First-principles data

With DFT-r2SCAN, we obtain for Au$_{6}$Zn$_{5}$Zr in No. 65 a colour CIELAB (L*) of 85, a colour CIELAB (a*) of 1, a colour CIELAB (b*) of -2 and a colour CIELAB (C*) of 2.
With DFT-r2SCAN, we obtain for Ta8WMo2 in C2/m a colour CIELAB (L*) of 77, a colour CIELAB (a*) of 0.00, a colour CIELAB (b*) of 2 and a colour CIELAB (C*) of 2.
Calculations on Mg6Ag5 in Immm with DFT-r2SCAN yield a colour CIELAB (L*) of 88, a colour CIELAB (a*) of 1, a colour CIELAB (b*) of -4 and a colour CIELAB (C*) of 4.
With DFT-r2SCAN, we obtain for ordered Zr$_{0.5}$Ti$_{1.5}$Fe in No. 123 a colour CIELAB (L*) of 79, a colour CIELAB (a*) of 2, a colour CIELAB (b*) of 3 and a colour CIELAB (C*) of 3.
Calculations on Ni$_{3}$Sc$_{3}$Si in No. 12 with DFT-r2SCAN yield a colour CIELAB (L*) of 79, a colour CIELAB (a*) of 1, a colour CIELAB (b*) of 5 and a colour CIELAB (C*) of 5.
With DFT-r2SCAN, we obtain for As$_{3}$GeY$_{4}$ in No. 221 a colour CIELAB (L*) of 63, a colour CIELAB (a*) of 1, a colour CIELAB (b*) of 1 and a colour CIELAB (C*) of 2.
With DFT-r2SCAN, we obtain for IrZn$_{3}$ in No. 194 a colour CIELAB (L*) of 81, a colour CIELAB (a*) of -3, a colour CIELAB (b*) of 7 and a colour CIELAB (C*) of 7.
Calculations on Al$_{3}$Ca$_{3}$Zn in No. 12 with DFT-r2SCAN yield a colour CIELAB (L*) of 81, a colour CIELAB (a*) of 3, a colour CIELAB (b*) of 5 and a colour CIELAB (C*) of 5.
With DFT-r2SCAN, we obtain for Ag$_{4}$Ba$_{2}$Ge$_{3}$In in No. 115 a colour CIELAB (L*) of 74, a colour CIELAB (a*) of 9, a colour CIELAB (b*) of 10 and a colour CIELAB (C*) of 14.
With DFT-r2SCAN, we obtain for SrIn2 in P63/mmc a colour CIELAB (L*) of 86, a colour CIELAB (a*) of 1, a colour CIELAB (b*) of 4 and a colour CIELAB (C*) of 4.
With DFT-r2SCAN, we obtain for Ag$_{8}$LaSn$_{3}$ in No. 156 a colour CIELAB (L*) of 87, a colour CIELAB (a*) of 2, a colour CIELAB (b*) of 2 and a colour CIELAB (C*) of 3.
With DFT-r2SCAN, we obtain for HfRhAu in I4mm a colour CIELAB (L*) of 70, a colour CIELAB (a*) of -1, a colour CIELAB (b*) of -3 and a colour CIELAB (C*) of 3.
Calculations on BiP$_{2}$Se$_{3}$Y$_{6}$ in No. 12 with r²SCAN+rVV10 yield a colour CIELAB (L*) of 55, a colour CIELAB (a*) of 0.00, a colour CIELAB (b*) of -8 and a colour CIELAB (C*) of 8.
With DFT-r2SCAN, we obtain for Mg$_{2}$Pt$_{5}$Sn in No. 55 a colour CIELAB (L*) of 86, a colour CIELAB (a*) of 0.00, a colour CIELAB (b*) of 6 and a colour CIELAB (C*) of 6.
Calculations on AgGa$_{2}$Mg$_{2}$ in No. 127 with DFT-r2SCAN yield a colour CIELAB (L*) of 84, a colour CIELAB (a*) of -2, a colour CIELAB (b*) of -7 and a colour CIELAB (C*) of 7.
With DFT-r2SCAN, we obtain for B$_{2}$Co$_{2}$Pr in No. 139 a colour CIELAB (L*) of 76, a colour CIELAB (a*) of -1, a colour CIELAB (b*) of 10 and a colour CIELAB (C*) of 10.